{"compound": "alpha-Zn₂P₂O₇", "method": "r²SCAN", "mean Bader effective charge QB of Zn [e]": 1.46, "mean Bader effective charge QB of P [e]": 3.89, "mean Bader effective charge QB of O [e]": -1.53}
{"compound": "KHgRuBr₆", "space_group": "#149", "method": "r²SCAN+rVV10", "me* (∥ ab) [mₑ]": 2.4, "me*[001] [mₑ]": 7.9}
{"compound": "InGaSb₂", "space_group": "#25", "method": "HSE06", "cell volume per atom [Å^3/atom]": 25.6}
{"compound": "Sr₅As₂S₂", "space_group": "#115", "method": "r²SCAN", "E_form [eV atom⁻¹]": -1.77}
{"compound": "KDP-type H₆AsNO₄", "system": "Si substitutional on As (SiAs), 1 of 4 replaced", "method": "TASK", "remark": "doubtful: the cell's symmetry or starting geometry may have kept it from a lower structure", "highest spin moment of any atom [Bohr magnetons]": 0.208}
{"compound": "Ba₂CoRhGa₆", "space_group": "#166", "method": "r²SCAN", "remark": "metallic, and in good metals electrons carry most of the heat", "K/G": 1.99, "longitudinal wave speed cL [km s⁻¹]": 4.26, "vt [km s⁻¹]": 2.34, "mean acoustic wave velocity [km s⁻¹]": 2.61, "θ_Debye [K]": 281, "amorphous limit of the lattice thermal conductivity [W m⁻¹ K⁻¹]": 0.65}
{"compound": "Pt₃CoO₄", "space_group": "#9", "method": "PBE+U", "cell volume per atom [Å^3/atom]": 12.2}
{"compound": "Pt₂FeGe", "space_group": "#69", "method": "r²SCAN", "Fe-projected spin moment magnitude from a calculation with spin-orbit coupling [Bohr magnetons]": 2.99}
{"compound": "chalcopyrite CuAlS2", "space_group": "I-42d", "system": "+3% biaxial strain in the (110) plane", "method": "PBEsol", "lowest q = 0 optical phonon frequency ν_opt (minus sign if imaginary) [cm⁻¹]": 79.99}
{"compound": "ScFe₅", "space_group": "#191", "system": "shear strain of +4.5% between the [11̄00] and [112̄0] directions", "method": "PBEsol+DMFT", "largest paramagnetic-state d-shell local moment at long times [Bohr magnetons]": 1.571, "instantaneous d-shell moment (maximum over sites) [Bohr magnetons]": 2.272, "quasiparticle mass enhancement": 3.600}
{"compound": "YCrMoO₆", "space_group": "#163", "method": "r²SCAN+U", "absolute value of the nuclear quadrupole coupling constant of oxygen [MHz]": 1.23, "highest O NQR frequency [MHz]": 0.333}
{"compound": "Mn₃InSb₅", "space_group": "#191", "method": "r²SCAN", "minimum Mn–Mn interatomic distance [angstrom]": 2.73, "dNN(Mn–Sb) [angstrom]": 2.73, "dNN(In–Sb) [angstrom]": 3.73}